Simulation summary

cubic ZrMg6O8 (Fm-3m, no. 225), O interstitial (O_i), in the growth environment that most promotes this defect; r²SCAN with HSE06 band edges (remark: further charges may be stable; The perfect crystal gains by a distortion that a defect or a carrier set off in another calculation, so it is probably unstable at 0 K, and these numbers are for the undistorted form); formation energy at the VBM for charge state 0 2.83 eV; formation energy at the VBM for charge state -1 4.81 eV; formation energy at the VBM for charge state -2 8.55 eV